Computed values

Task: estimate the r²SCAN result for Ga2Au3K [P6/mmm].
Answer: volume of the conventional unit cell 128.3 Å³ and number of formula units Z 1

Task: estimate the GFN1-xTB (tight binding) result for MoSSe [P3m1] (remark: doubtful: it relaxed to a cell whose proportions differ from the given one's by over 8%).
Answer: unit cell volume 228.4 Å³ and number of formula units Z 4

Q: What does PBE+D3(BJ) give for Mo4Te3 [R-3m]?
A: The cell volume (hexagonal axes, 21 atoms) is 398.6 Å³ and the volume per atom is 18.98 Å³.

Task: estimate the r²SCAN result for Ir3Fe2Cr [Cmmm].
Answer: volume of the unit cell (24 atoms) 320.9 Å³

Task: estimate the SevenNet-0+D3(BJ) (machine-learned potential) result for TaNbN2 [Imm2].
Answer: conventional cell volume 86.38 Å³, number of formula units Z 2 and volume per atom 10.80 Å³

Task: estimate the r²SCAN result for ordered Mg0.6Zn0.4O [C2/m].
Answer: unit cell volume (20 atoms) 189.3 Å³ and volume per atom 9.466 Å³

Task: estimate the GGA-PBE result for Sc2BGe2 [I4/mmm].
Answer: volume of the unit cell (Z = 2) 190.8 Å³

Task: estimate the r²SCAN result for CuLaOTe [P4/nmm].
Answer: volume of the conventional unit cell 163.4 Å³ and number of atoms in the cell 8

Task: estimate the r²SCAN result for IrPtBaO6 [P312].
Answer: conventional cell volume (Z = 1) 138.0 Å³ and volume per atom 15.33 Å³

Q: What does CHGNet 0.3.0 (machine-learned potential) give for wurtzite CdS?
A: The conventional cell volume is 104.9 Å³, the number of atoms in the cell is 4 and the volume per atom is 26.23 Å³.

Q: What does r²SCAN give for Hg3BeSe4 [P-43m]?
A: The volume of the unit cell is 207.0 Å³ and the number of formula units Z is 1.

Q: What does HSEsol give for SnIn2S [I-42d]?
A: The volume of the unit cell is 478.4 Å³ and the number of atoms in the cell is 16.

Q: What does PBE+D3(BJ) give for Sn2S2SeTe [P3m1]?
A: The unit cell volume is 151.3 Å³ and the number of formula units Z is 1.

Q: What does MACE-MPA-0 (machine-learned potential) give for RuMn3O8 [Pm] (remark: not the ground state)?
A: The volume of the conventional unit cell is 135.2 Å³ and the number of formula units Z is 1.

Task: estimate the HSE result for AuPb2I7 [P-1].
Answer: volume of the unit cell 423.7 Å³ and number of formula units Z 1

Task: estimate the GGA-PBEsol result for Cd3BeN2O [P4/mmm].
Answer: unit cell volume 90.47 Å³ and number of atoms in the cell 7

Q: What does GGA-PBEsol give for InNi2CoSb [P-6m2]?
A: The unit-cell volume (5 atoms) is 75.40 Å³.

Q: What does r²SCAN give for SnLa3O3 [C2/m]?
A: The volume of the unit cell is 632.2 Å³ and the number of formula units Z is 4.

Task: estimate the r2SCAN+U result for Ni(NO3)2 [Pa-3].
Answer: cell volume (Z = 4) 406.8 Å³ and volume per atom 11.30 Å³

Task: estimate the PET-OMAD-S (machine-learned potential) result for Mo2LaSi2C [P4/mmm].
Answer: unit cell volume 96.00 Å³ and number of formula units Z 1

Q: What does PBEsol+D3 give for SrO4Cl2 [Ccce]?
A: The volume of the unit cell (28 atoms) is 426.7 Å³ and the volume per atom is 15.24 Å³.

Q: What does PET-OMat-S (machine-learned potential) give for Ga9Mn3Y [C2/m]?
A: The unit-cell volume (26 atoms) is 414.5 Å³.

Task: estimate the PBEsol+D3(BJ) result for Cs2Ca2Br5Cl [Amm2].
Answer: volume of the conventional unit cell 643.2 Å³ and number of formula units Z 2

Q: What does PBE+U give for NiFe3O6 [Pc]?
A: The cell volume (Z = 2) is 206.2 Å³.